When CrScF6 [Fm-3m] is calculated with r2SCAN+U, the asymptotic Curie temperature is -9.6 K.
We ran r²SCAN on Cu3Sr2O4I2 [I4/mmm] and found that its asymptotic Curie temperature is -147 K.
We ran r2SCAN+U on SrCo2As2O8 [R-3] and found that its asymptotic Curie temperature is 36 K.
We ran r²SCAN on MnBaO2Se [Cmcm] and found that its asymptotic Curie temperature is -35 K.
We ran r2SCAN+U+rVV10 on Fe(CF3SO3)2·6H2O [P-1] and found that its asymptotic Curie temperature is -0.14 K.
We ran r2SCAN+U on Ti4O7 [P1] and found that its asymptotic Curie temperature is 30 K. Measurements on Ti4O7 (P-1) find a Curie-Weiss temperature of -28.84 K (single crystal, Curie-Weiss fit above the transition up to 500 K, with temperature-independent term, magnetic susceptibility).
When Sc5As3 [P63/mcm] is calculated with r²SCAN, the asymptotic Curie temperature is 164 K.
We ran r2SCAN+U on TcMnO4Cl [C2/m] and found that its asymptotic Curie temperature is -57 K.
We ran r²SCAN on InV6Sb [Pm-3] (remark: The state that began with all its spins parallel has moments of quite other sizes, and lies 49 meV per spin above this order in r2SCAN, which is far less than in the model. So its spins don't follow the model, and none of these values can be relied on) and found that its asymptotic Curie temperature is -2560 K.
We ran r²SCAN on RhCoAs [P4/nmm] and found that its asymptotic Curie temperature is 18 K.
We ran r2SCAN+U+rVV10 on MnAg2Cl4 [I-42m] and found that its asymptotic Curie temperature is -2.6 K.
When MnAs2S4 [C2/m] is calculated with r2SCAN+rVV10, the asymptotic Curie temperature is -88 K.
When C22H24CuN4O4 [P-1] is calculated with r2SCAN+rVV10, the asymptotic Curie temperature is -0.16 K.
When MoNbSr2O6 [C2/m] is calculated with r²SCAN, the asymptotic Curie temperature is -615 K.
We ran r²SCAN on wurtzite manganese monosulfide and found that its asymptotic Curie temperature is -937 K. When it is measured, the Curie-Weiss temperature is -938 K (γ).
We ran r2SCAN+U on CuV2N2H6O6 [P2/c] and found that its asymptotic Curie temperature is -1.9 K.